Computed values

Crystal, Symmetry, Theory, Donor level depth EC − ED (hydrogenic model) [meV], Donor Bohr radius [Å], Effective static dielectric constant seen by a point charge
NaP3Sn3, "Pmc21, No. 26", DFT-r2SCAN, 36.6, 15.8, 12.4